First-principles data

## MgPd2F8 (C2/m)
DFT-r2SCAN results
mean field temperature: 504 K
Curie Weiss temperature: -492 K

## Ba2YFeO5 (Cmc2_1)
DFT-r2SCAN results
mean field temperature: 499 K
Curie Weiss temperature: -490 K
magnon bandwidth: 54 meV
fastest magnon speed: 29 km/s

## CaMn2AsN (Cmcm)
DFT-r2SCAN results
mean field temperature: 1490 K
Curie Weiss temperature: -2790 K
magnon bandwidth: 236 meV
fastest magnon speed: 81 km/s

## Cu2VO5 (Pnnm)
DFT-r2SCAN results
mean field temperature: 142 K
Curie Weiss temperature: -93 K
slowest magnon speed: 13 km/s